DFT results

TlCrP2O7 [P2_1/c, No. 14] by r²SCAN+U => phonon contribution to the Helmholtz free energy (T = 50 K) 89 meV/atom, phonon contribution to the Helmholtz free energy (T = 100 K) 87 meV/atom, phonon contribution to the Helmholtz free energy (T = 200 K) 77 meV/atom, phonon contribution to the Helmholtz free energy (T = 298 K) 61 meV/atom, phonon contribution to the Helmholtz free energy (T = 600 K) -20 meV/atom, phonon contribution to the Helmholtz free energy (T = 1000 K) -179 meV/atom
LaScCS [R3m, No. 160] by optB88-vdW (remark: doubtful: it includes the strain energy of another functional's geometry) => ΔE_f -1.33 eV/atom
TeO2 [C2/c, No. 15] by r²SCAN+rVV10 => K_0 37 GPa; vs lab value: TeO2 (tetragonal, P41212): bulk modulus = 44.45 GPa (293 K, isothermal, Hill average from single-crystal constants, ultrasonic pulse)
ordered In0.25Ga0.75Sb [P-43m, No. 215] by DFT-r2SCAN => K_0 50 GPa